Computed values

crystal	space group	theory	result
Sc3As2S	Immm	DFT-r2SCAN	cell volume V 235.4 Å³; number of atoms in the cell 12
ScZnAlO4	Imma	SevenNet-l3i5 (machine-learned potential)	unit cell volume (28 atoms) 307.7 Å³
Li3SbSe3S	Cm	rev-vdW-DF2	unit-cell volume 393.5 Å³; number of formula units Z 2; volume per atom 24.60 Å³
TlLiCd3O4	Cm	DFT-r2SCAN	unit cell volume 273.5 Å³; number of atoms in the cell 18; volume per atom 15.19 Å³
CdAlSbSe	R3m	DFT-PBEsol	unit cell volume (hexagonal axes) 342.1 Å³; number of formula units Z 3; volume per atom 28.51 Å³
LiICl2	P63/mmc	DFT-PBEsol	unit-cell volume (8 atoms) 211.1 Å³
SrCd2F6	C2/m	SevenNet-l3i5+D3(BJ) (machine-learned potential)	volume of the unit cell 314.2 Å³; number of formula units Z 2
SmTe2	P4/nmm	r2SCAN+rVV10	volume of the unit cell 180.0 Å³; number of atoms in the cell 6; volume per atom 30.00 Å³
GdReH9	P-6m2	DFT-r2SCAN	unit cell volume 83.49 Å³; number of atoms in the cell 11
Ba2Zn4Mn2As2Te5	I-4m2	r2SCAN+rVV10	cell volume V 826.5 Å³; number of atoms in the cell 30
Ca2AsF	P-3m1	PET-MAD-S 1.6 (machine-learned potential)	unit cell volume 95.26 Å³; number of atoms in the cell 4; volume per atom 23.82 Å³
L12 VPt3	-	PET-OMat-S (machine-learned potential)	unit-cell volume 60.10 Å³; number of formula units Z 1